DFT results

Task: estimate the Meep, on r2SCAN result for YZr2N3 (P-3m1).
Answer: polarization contrast ratio of the wire grid at a wavelength of 365 nm 4.3 dB and TM transmittance of the wire grid at 365 nm 76 %